First-principles data

| crystal | symmetry | system | theory | bulk modulus [GPa] | expt. |
|---|---|---|---|---|---|
| zinc-blende BeS | F-43m | +3% uniaxial strain along [111] | PBEsol | 90 | unstrained BeS (F-43m): bulk modulus 105 GPa |
| AlCu2Li | Fm-3m | - | LDA | 107 | - |